Calculated properties

We ran GGA-PBE on Al2PtIrY (I4mm) and found that its unit cell volume (10 atoms) is 184.3 Å³.
We ran r²SCAN on CuAgSb (P4/nmm) and found that its unit cell volume (Z = 2) is 113.1 Å³.
When Hg2BeO3 (Imm2) is calculated with PBEsol+D3(BJ), the unit cell volume is 150.8 Å³, the number of formula units Z is 2 and the volume per atom is 12.57 Å³.
We ran MACE-MPA-0 (machine-learned potential) on SrTaNO2 (Pmm2) (remark: doubtful) and found that its unit cell volume (Z = 1) is 67.72 Å³.
When BaTe6 (P4/mmm) is calculated with r2SCAN+rVV10, the unit cell volume is 258.9 Å³ and the number of atoms in the cell is 7.
When NiCaGeH (P4/nmm) is calculated with BEEF-vdW, the unit cell volume is 127.7 Å³ and the number of atoms in the cell is 8.
We ran MS-PBEl on Al2SiS (I-42d) and found that its unit cell volume is 351.8 Å³ and its number of formula units Z is 4.
We ran r²SCAN on GaY3 (I-4) and found that its unit cell volume (Z = 8) is 920.3 Å³.